Computed values

CrCoDy₂O₆ (P2₁/c, monoclinic) by BEEF-vdW (remark: 4f moments left out) => net magnetization 0.00 Bohr magnetons per atom
cadmium dichloride, isolated sheet, 2L, θ = 180°, Cl atop Cl by PBE+D3(BJ) => interlayer binding energy of the bilayer 0.120 J m-2